## In3Al3P5Sb (space group P3m1, No. 156)
MACE-MPA-0 (machine-learned potential) results
lowest optical phonon at the zone centre (negative if imaginary): 31.90 cm⁻¹

## GaAl2P3 (space group Cc), at 600 K
DFT (r2SCAN) results
lattice thermal conductivity: 17 W/(m K)
isotopically pure lattice thermal conductivity: 17 W/(m K)
lattice thermal conductivity in 100 nm grains: 7.3 W/(m K)
lattice thermal diffusivity: 8.6 mm²/s
isochoric heat capacity: 1.93 MJ/(m³ K)
heat capacity weighted anharmonic linewidth percent of frequency: 0.97